Calculated properties

DFT-HSE06 predicts that In2GaN2As (P3m1, #156) has an electronic DOS in a window of about ±0.2 eV centered on the Fermi energy of 0.066 states/eV per atom.
DFT-PBEsol predicts that CeCu2P2 (I4/mmm) (remark: doubtful) has an electronic DOS in a window of about ±0.2 eV centered on the Fermi energy of 1.047 states/eV per atom.
BEEF-vdW predicts that Zr4AgSnC2 (P-6m2, #187) has an electronic DOS in a window of about ±0.2 eV centered on the Fermi energy of 0.592 states/eV per atom.
vdW-DF-cx gives the (100) facet of CaLa2Pt2 (P4/mbm, #127) (11.9 Å thick film) an electronic DOS in a window of about ±0.2 eV centered on the Fermi energy of 0.943 states/eV per atom.
rMS-RPBEl predicts that ZrNi2Si2 (I4/mmm, #139) (+1% isotropic strain within the (100) plane) has an electronic DOS in a window of about ±0.2 eV centered on the Fermi energy of 0.581 states/eV per atom.
DFT-PBEsol gives MnMo7 (P4/mmm) (-0.8% biaxial strain in the (100) plane) an electronic DOS in a window of about ±0.2 eV centered on the Fermi energy of 0.852 states/eV per atom, a spin polarization near the Fermi level of 31.31 %, a maximum site-projected spin moment of 1.651 μB, a strain energy of 2.687 meV/atom and a half-trace of the in-plane stress tensor (compression negative) of -3.441 GPa.
TPSS gives Re2CoZn (P4mm, #99) an electronic DOS in a window of about ±0.2 eV centered on the Fermi energy of 0.735 states/eV per atom, a mean Fermi speed of 2.865 10⁵ m/s, a spin polarization near the Fermi level of 4.76 % and a maximum site-projected spin moment of 1.031 μB.
HISS predicts that the (11-20) facet of SrNiCuSi (P-6m2, #187) (4.0 Å thick film) (remark: doubtful) has an electronic DOS in a window of about ±0.2 eV centered on the Fermi energy of 0.683 states/eV per atom.
DFT-r2SCAN gives Sc4PAsBi2 (P2/m) (at 1 GPa) an electronic DOS in a window of about ±0.2 eV centered on the Fermi energy of 0.220 states/eV per atom.
HISS gives In4NPAs2 (R3m, #160) (-1% uniaxial strain parallel to [1-100]) an electronic DOS in a window of about ±0.2 eV centered on the Fermi energy of 0.035 states/eV per atom, a strain energy of 0.585 meV/atom and a uniaxial stress σ (positive in tension) of -0.840 GPa.
DFT-PBEsol predicts that Mo3C2 (P4/mbm, #127) (at the lattice parameters of Mo3B2) has an electronic DOS in a window of about ±0.2 eV centered on the Fermi energy of 0.759 states/eV per atom.
DFT-PBEsol gives BaPbBi2 (Cmcm) an electronic DOS in a window of about ±0.2 eV centered on the Fermi energy of 0.394 states/eV per atom.